rhombohedral Pt3NiAl4 in R3, rhombohedral by vdW-DF2 => volume of the conventional unit cell (hexagonal axes, Z = 3) 372.1 Å³, volume per atom 15.50 Å³